When rhombohedral Al2In5P4As3 (R3m) is calculated with GFN1-xTB (tight binding), the unit-cell volume (hexagonal axes, 42 atoms) is 1052 Å³ and the volume per atom is 25.04 Å³.

When Tl2HgBr4 (C2/m) is calculated with DFT-r2SCAN, the unit-cell volume is 488.8 Å³ and the number of formula units Z is 2.

We ran PET-OMat-S (machine-learned potential) on tetragonal tungsten trioxide (P4/nmm) and found that its unit-cell volume is 114.8 Å³, its number of atoms in the cell is 8 and its volume per atom is 14.35 Å³.

When delafossite silver aluminate (R-3m) is calculated with SevenNet-l3i5 (machine-learned potential), the unit-cell volume (hexagonal axes, Z = 3) is 136.9 Å³.

We ran DFT-PBEsol on low-temperature orthorhombic sodium cyanide (Pmmn) and found that its unit-cell volume (6 atoms) is 94.20 Å³.

We ran DFT-PBEsol on GaVCGe (R3m) and found that its unit-cell volume (hexagonal axes, Z = 3) is 181.6 Å³ and its volume per atom is 15.13 Å³.

We ran DFT-PBE on trigonal Al3RhCo (P3m1) and found that its unit-cell volume is 73.38 Å³ and its number of atoms in the cell is 5.

When rhombohedral NiF3 (R-3c) is calculated with SevenNet-l3i5 (machine-learned potential), the unit-cell volume (hexagonal axes, Z = 6) is 280.4 Å³.

We ran DFT-r2SCAN on tetragonal BiHg3Li4 (I4/mmm) and found that its unit-cell volume (16 atoms) is 316.3 Å³ and its volume per atom is 19.77 Å³.

When monoclinic C20H14Cl2 (P21/c) is calculated with r2SCAN+rVV10, the unit-cell volume is 720.0 Å³ and the number of formula units Z is 2.

When orthorhombic Pd2CoFeB2 (Fmm2) is calculated with PET-OMat-S (machine-learned potential), the unit-cell volume (24 atoms) is 253.9 Å³.

When triclinic C9H6N6 (P-1) is calculated with r2SCAN+rVV10, the unit-cell volume is 404.9 Å³ and the number of formula units Z is 2.

We ran SCAN on tetragonal SnWSr4O8 (P4/mmm) and found that its unit-cell volume is 201.5 Å³ and its number of formula units Z is 1.

We ran DFT-r2SCAN on tetragonal Ni2Ta4Ti2Si (I4/mcm) and found that its unit-cell volume is 554.8 Å³ and its number of formula units Z is 4.

When tetragonal Al6IrY (P4/mmm) is calculated with r2SCAN-L, the unit-cell volume (8 atoms) is 148.2 Å³.

When orthorhombic InScN2 (Pmma) is calculated with DFT-PBEsol, the unit-cell volume is 111.4 Å³ and the number of atoms in the cell is 8.